With r²SCAN, at 300 K with vibrations, we obtain for orthorhombic CaHfO3 (Pnma) a volume at 300 K with vibrations by r2SCAN of 12.83 Å³ per atom. With r²SCAN+rVV10 shifted to the HSE06 gap, we obtain for ErPSe$_{4}$ (P-1) (remark: 4f levels left out) a calculated onset above band gap of 0.44 eV, an onset of direct absorption at 10 per μm of 3.15 eV, a direct absorption at 589 nm of 0.61 per μm and an efficiency of an ideal solar cell 0.5 μm thick by direct absorption of 15.0 %.